When PtHf6Sb2 in P-62m is calculated with r2SCAN, the volume of the conventional unit cell (Z = 1) is 190.4 Å³.
We ran MS-B86bl on Fe3MoSi2 in P4/mmm and found that its unit-cell volume is 66.44 Å³ and its number of formula units Z is 1.
We ran r2SCAN on TcRe3 in P6_3/mmc and found that its unit-cell volume (Z = 2) is 116.6 Å³ and its volume per atom is 14.58 Å³.
We ran r2SCAN on MgGeCS in Pmm2 and found that its unit cell volume is 66.81 Å³ and its number of formula units Z is 1.